Calculated properties

We ran r²SCAN+U on CrTiIrO6 (chromium titanium iridium oxide) [P42nm] and found that its formation energy is -2.12 eV/atom.

When Fe0.59Nb0.14B0.27 amorphous alloy is calculated with r²SCAN (remark: a learned potential made the glass), the density is 7.46 g/cm³.

When Mg4MnO5 (magnesium manganese oxide) [C2/m] (at a temperature of 600 K) is calculated with r²SCAN+U, the median free path (heat carriers) is 17 nm, the median speed (heat carriers) is 5.0 km/s and the median lifetime (heat carriers) is 3.0 ps.

When Y3Mg3PdCuAl [P-6] is calculated with r²SCAN, the resistivity times mean free path along worst axis is 25.1 ×10⁻¹⁶ Ω m².

When LaCu3Se3 (lanthanum copper selenide) [R-3] is calculated with r²SCAN, the elastic constant (C11) is 111 GPa, the elastic constant (C12) is 41.3 GPa, the elastic constant (C13) is 38.7 GPa, the elastic constant (C33) is 120 GPa, the elastic constant (C44) is 7.1 GPa and the elastic constant (C14) is 0.3 GPa.

We ran r²SCAN+rVV10 with HSE06 band edges on Mg2NF(001) [I41/amd] covered by Cu15Si4(100) [I-43d] (remark: this method failed a lab check: a barrier's change between two metals on one substrate) and found that its electron barrier is 1.36 eV and its hole barrier is 2.31 eV.

When AcRhTcO6 (actinium rhodium technetium oxide) [P312] is calculated with r²SCAN, the distance to the next valence band of its spin is 0.08 eV.

When KMoF4 (potassium molybdenum fluoride) [P-1] is calculated with HSE, the calculated band gap is 3.63 eV.

When Y3Zn9Si2 (yttrium zinc silicide) [Immm] is calculated with r²SCAN, the mean Bader basin volume (Y) is 15.8 Å³, the mean Bader basin volume (Zn) is 17.1 Å³ and the mean Bader basin volume (Si) is 20.6 Å³.

We ran r²SCAN+rVV10 on Sc2GeI2 [R-3m] and found that its nearest neighbours (Sc–Ge) is 2.73 Å and its nearest neighbours (Sc–I) is 2.99 Å.

We ran r²SCAN on D019 Mn3Ge and found that its shear modulus is 61 GPa.

When LiSrYSe3 (lithium strontium yttrium selenide) [C2/m] is calculated with r²SCAN+rVV10, the field gradient Vzz (Li) is -0.11 ×10²¹ V/m², the field gradient's asymmetry (Li) is 0.38, the quadrupole coupling size (Li) is 0.107 MHz, the highest NQR line (Li) is 0.055 MHz, the field gradient Vzz (Sr) is 3.05 ×10²¹ V/m² and the field gradient's asymmetry (Sr) is 0.05.

When ZnInSnS4 [Imma] is calculated with r²SCAN, the field gradient Vzz (Zn) is 0.50 ×10²¹ V/m², the field gradient's asymmetry (Zn) is 0.15, the quadrupole coupling size (Zn) is 1.47 MHz, the highest NQR line (Zn) is 0.439 MHz, the field gradient Vzz (In) is 1.13 ×10²¹ V/m² and the field gradient's asymmetry (In) is 0.73.

When Sr2RuGa6 [P-3m1] is calculated with r²SCAN, the elastic constant (C11) is 75.8 GPa, the elastic constant (C12) is 38.7 GPa, the elastic constant (C13) is 48.3 GPa, the elastic constant (C33) is 113 GPa, the elastic constant (C44) is 40.7 GPa and the elastic constant (C14) is 2.6 GPa.

When SrMgAl3 intermetallic [I-4m2] is calculated with r²SCAN, the bulk modulus is 51 GPa.

When holes in Y3SbO7 [Cmcm] is calculated with HSE06 with spin–orbit coupling, the Seebeck coefficient at 600 K (doping 1e+18 per cm³) is 662 μV/K, the Seebeck coefficient at 600 K (doping 1e+19 per cm³) is 464 μV/K, the Seebeck coefficient at 600 K (doping 1e+20 per cm³) is 271 μV/K and the Seebeck coefficient at 600 K (doping 1e+21 per cm³) is 107 μV/K.